Computed values

We ran PET-MAD-S 1.6 (machine-learned potential) on In5PAs4 in I-4m2 and found that its conventional cell volume (20 atoms) is 557.1 Å³.
When InGaAl2Sb4 in Amm2 is calculated with TPSS, the unit cell volume (16 atoms) is 498.9 Å³.
We ran r2SCAN+rVV10 on CaIn2Te4 in I-4 and found that its cell volume (14 atoms) is 507.8 Å³.
We ran r2SCAN on AlN and found that its unit cell volume is 41.54 Å³ and its number of atoms in the cell is 4.
We ran LDA on Li2AgAl in Fm-3m and found that its volume of the unit cell (16 atoms) is 224.9 Å³ and its volume per atom is 14.06 Å³.
We ran N12 on MgGaAlS3Te in P1 and found that its cell volume V is 168.6 Å³, its number of formula units Z is 1 and its volume per atom is 24.09 Å³.
When TiCoSi4 in R-3m is calculated with PBEsol, the unit cell volume (hexagonal axes, Z = 3) is 257.1 Å³.
When GeSi3C4 in I-42m is calculated with r2SCAN, the unit cell volume is 171.4 Å³, the number of atoms in the cell is 16 and the volume per atom is 10.71 Å³.
When LiTlCl4 in P-42c is calculated with HSE06, the volume of the conventional unit cell is 373.8 Å³, the number of atoms in the cell is 12 and the volume per atom is 31.15 Å³.
We ran r2SCAN on La2MnPd3As4 in P-4m2 and found that its conventional cell volume is 198.7 Å³ and its number of atoms in the cell is 10.
We ran GFN1-xTB (tight binding) on InB4NAs4 in R3m and found that its unit cell volume (hexagonal axes) is 402.5 Å³ and its number of formula units Z is 3.
We ran PET-OMat-S (machine-learned potential) on Ni2Cu3In5 in P3m1 and found that its unit cell volume (Z = 1) is 183.6 Å³.